Within SevenNet-l3i5+D3(BJ) (machine-learned potential), cubic Cu2O (space group Pn-3m, cubic) is found to have a unit cell volume of 75.42 Å³, a number of formula units Z of 2 and a volume per atom of 12.57 Å³. Sn3NO4F3 (space group R3) was studied in PET-OMAD-S (machine-learned potential), where its unit cell volume (hexagonal axes, Z = 3) equals 565.4 Å³. Within r²SCAN, tetragonal HfMoN6Ti4 (space group P4/mmm, tetragonal) is found to have a unit cell volume of 120.1 Å³, a number of formula units Z of 1 and a volume per atom of 10.00 Å³. Within revTPSS, LuNbO4 (space group P-4m2) is found to have a cell volume V (Z = 1) of 65.25 Å³. Within optB88-vdW, tetragonal GaNi2Pt (space group P4/mmm, tetragonal) is found to have a unit cell volume (Z = 1) of 52.16 Å³. tetragonal As2CdLi2Mg (space group P-4m2, tetragonal) was studied in PBEsol, where its unit-cell volume equals 118.9 Å³, its number of formula units Z equals 1 and its volume per atom equals 19.82 Å³. Within PBEsol, orthorhombic Ge2IrLa (space group Immm, orthorhombic) is found to have a unit-cell volume (32 atoms) of 640.0 Å³. hexagonal AuGeLu (space group P63mc, hexagonal) was studied in r²SCAN, where its unit-cell volume equals 119.6 Å³ and its number of formula units Z equals 2.